Calculated properties

formula	space group	system	theory	remark	result	lab value
GeSSnTe	R3m	temperature: 300, bands: hse06, carriers: holes, doping: 19	AMSET without the carriers' screening of phonons (r²SCAN's bands fitted to HSE06's, with spin-orbit coupling)	-	p-type Seebeck coefficient S (10¹⁹ cm⁻³, 300 K, AMSET) 216 μV/K; p-type PF_max (AMSET, 300 K) 14.3 μW/(cm K²); maximum p-type power factor along the best axis at room temperature from AMSET 22.6 μW/(cm K²); AMSET p-type PF_best/PF_worst at room temperature and the optimal doping for the best axis 1.1; dimensionless figure of merit at room temperature, optimized over hole concentration, for an assumed phonon thermal conductivity 0.33	-
wurtzite ZnO	P63mc	Ga on Zn's site next to Na on Zn's site	HSE06	a level of Na_Zn may be missing	E_bind (> 0 is attractive) for (Ga_Zn-Na_Zn)[0] from Ga_Zn[1+] + Na_Zn[1-] 0.56 eV	-
La3Al	Pmmn	-	r2SCAN	-	plasma frequency 3.29 eV; r.m.s. Fermi speed 3.38 ×10⁵ m/s; ρ·λ 16.5 ×10⁻¹⁶ Ω m²; lowest plasma frequency ωp 2.87 eV; maximum plasma frequency 3.79 eV; resistivity–mean free path product along the best axis 12.9 ×10⁻¹⁶ Ω m²	-
La₅PPb₃	P6₃/mcm	free carriers (electrons)	r²SCAN+SOC	The undoped crystal's own electrons and holes change the coefficient by 10 μV/K or more up to 10²⁰ per cm³ at 300 K, up to 10²¹ at 600 K and up to 10²¹ at 900 K, and the second set's often at heavier doping and lower temperature too. Those values hang on the gap, and on giving electrons and holes the same relaxation time. r2SCAN can close a real gap. HSE06 gives these bands no gap	Seebeck coefficient α for a doping density of 1e+18/cm³ at room temperature -45 μV/K; Seebeck coefficient α for a doping density of 1e+19/cm³ at room temperature -54 μV/K; Seebeck coefficient α for a doping density of 1e+20/cm³ at room temperature -111 μV/K; Seebeck coefficient α for a doping density of 1e+21/cm³ at room temperature -46 μV/K	-
rutile GeO2	P42/mnm	vacancy of O next to interstitial H	HSE06	-	net spin magnetic moment ms at defect charge +3 0 Bohr magnetons	-
Ga₂MgO₄	Cmcm	-	PBE0-1/3	-	calculated energy gap 6.4 eV	-
NaSr₂Zn₈Zr₂	R3m	-	PBEsol	-	crystallographic density Dx 5.18 g/cm^3; formation energy with respect to competing phases 43 meV/atom; Fermi-level density of states 0.50 per eV per atom	-
InN₄PZn₂	Pmn2₁	p-type conduction	HSE06+SOC	-	maximum S²σ/τ at room temperature 11 ×10¹⁰ W/(m K² s); maximum S²σ/τ at 600 K 23 ×10¹⁰ W/(m K² s); maximum S²σ/τ at 900 K 32 ×10¹⁰ W/(m K² s)	-
Gd₂S₃	Pnma	-	r2SCAN	-	calculated energy gap 1.1 eV	Gd2S3 (phase not stated): band gap 2.55 eV
Mg2Rh5GeB2	P4/mbm	(210) surface, ending in Mg over Mg and Rh3Ge	r2SCAN	-	work function Φ 4.2 eV	-
BaCuGe	P2₁3	-	vdW-DF-cx	-	formation energy from the elements -0.4 eV per atom	-
AuSr₄	Pm3̄m	-	r2SCAN	-	closest Sr–Au contact distance 3.10 Å; Sr–Sr nearest-neighbor distance 4.39 Å	-
L12 AlCu₃	Pm3̄m	-	r2SCAN	-	Drude plasma frequency 9.0 eV; rms Fermi velocity √⟨v_F²⟩ 1.15 ×10⁶ m/s; total density of states at EF (spin up + spin down) 0.28 per eV per atom; electron-phonon coupling strength 0.28; transport electron-phonon coupling constant 0.30; median phonon energy weighted by α_tr²F(ω)/ω 17 meV	-
AlB2-type B₂Sc	P6/mmm	-	r2SCAN	-	calculated energy gap 0.0 eV	band gap 0 eV (a metal, no gap)
Sc6IrIn5	Immm	-	r2SCAN	-	closest Sc–Ir contact distance 2.83 Å; closest Sc–In contact distance 2.98 Å; In–In nearest-neighbor distance 3.09 Å	-
Al3VO6	R-3	-	r²SCAN+U, Reuss's bound at 300 K	-	bulk modulus at room temperature (Reuss average, r2SCAN+U) 238.6 GPa	-
CrNiTa	Amm2	-	r2SCAN	-	magnetic moment 0.2 μB/atom	-
AgBaSScSe₂	Cmcm	-	r2SCAN	-	r²SCAN energy gap without spin-orbit interaction 1.29 eV	-
O₄Rb₂U	I4/mmm	neutral U vacancy, 35 atoms/cell	PBEsol	-	average displacement of first-nearest-neighbor atoms away from the defect site 0.373 Å; largest displacement magnitude among host-lattice atoms 0.466 Å	-
Zn(NH₃)CO₃	Pna2₁	O interstitial	r²SCAN+rVV10 with HSE06 band edges	-	number of unpaired spins in charge state +1 1; number of unpaired spins in charge state 0 0.00; number of unpaired spins in charge state -1 1; number of unpaired spins in charge state -2 0.00	-
double perovskite CuIrO₆Sr₂	-	-	r2SCAN	-	atomic volume 12 Å^3/atom	-
S₈Sc₆Zr	Fm3̄m	Cl incorporated on the S sublattice (6-fold site), 1 of 32 replaced	PET-OMat-S (machine-learned potential)	-	substitution energy E_sub 1.2 eV	-
WRh2Pt4	C2/m	-	r2SCAN	-	K0 287 GPa	-
B₂GaRh₅Ti₂	P4/mbm	-	r2SCAN	-	atomic volume 13 Å^3/atom	-
CaInMgSn	Pmmm	-	r2SCAN	-	imaginary part of the interband dielectric function at 3 eV 8.8; imaginary part of the interband dielectric function at 5 eV 5.6	-
OZr₂	P3̄1m	-	r2SCAN	-	mean imaginary part of the interband dielectric function from 800 to 2500 nm 27	-
C3Br3N3	C2/c	-	r²SCAN+D3(BJ)	doubtful: it includes the strain energy of another functional's geometry	formation energy from the elements 0.1 eV per atom	CNBr (Pmmn): formation enthalpy 33.58 kcal/mol (298 K)
Ga₃Ni₂	P3̄m1	-	r2SCAN	-	electron-phonon coupling strength 0.18; share of the total EPC constant due to the three lowest-frequency phonon branches 22 %; superconducting Tc 0.00 K; Tc (anisotropic) 0.00 K; electronic specific heat coefficient γ including electron-phonon enhancement 3.7 mJ/(K² mol of formula units); total density of states at EF (spin up + spin down) 0.27 per eV per atom	-
In₂LaRh	Cmcm	(010) face, top layer La, then 2 In	r2SCAN	-	specific surface energy 0.9 J/m2	-
polar orthorhombic HfO₂	Pca2₁	Ca incorporated on the Hf sublattice	r²SCAN with HSE06 band edges	further charges may be stable	number of unpaired spins in charge state 0 0.00; number of unpaired spins in charge state -1 1; number of unpaired spins in charge state -2 0.00	-
NbW4TiC6	P-6m2	-	revTPSS	-	calculated energy gap 0.0 eV	-
Ag₄Br₃I	I4̄2m	-	r²SCAN+rVV10	-	distance to the convex hull 63 meV/atom; cohesive energy per atom 2.65 eV per atom; crystallographic density Dx 5.38 g/cm^3; ΔEf with SOC -0.323 eV per atom	-